Within DFT-LDA, hexagonal Os₂N (P6₃/mmc) is found to have a unit cell volume of 66.90 Å³ and a number of formula units Z of 2.
NaGe2O2(AsO4) (C2/c) was studied in DFT (r2SCAN), where its unit cell volume (40 atoms) equals 511.2 Å³ and its volume per atom equals 12.78 Å³.
tetragonal MgMoRh₂ (P4/mmm) was studied in DFT (r2SCAN), where its unit cell volume equals 58.76 Å³, its number of atoms in the cell equals 4 and its volume per atom equals 14.69 Å³.
hexagonal YPdP (P6̄m2) was studied in PET-OMat-S (machine-learned potential), where its unit cell volume equals 57.11 Å³ and its number of atoms in the cell equals 3.
orthorhombic Ag₂Cu₇ (Immm) was studied in DFT (PBEsol), where its volume of the unit cell (18 atoms) equals 226.7 Å³ and its volume per atom equals 12.59 Å³.
Within PET-OMat-S (machine-learned potential), tetragonal Hf₂MnRh (P4/mmm) is found to have a conventional cell volume of 65.82 Å³ and a number of formula units Z of 1.
Within PET-MAD-S 1.6 (machine-learned potential), pyrite-type zinc disulfide is found to have a cell volume of 209.6 Å³ and a number of formula units Z of 4.
Within DFT (r2SCAN), monoclinic YRuO₄ (P2₁/c) is found to have a unit cell volume of 287.0 Å³ and a number of atoms in the cell of 24.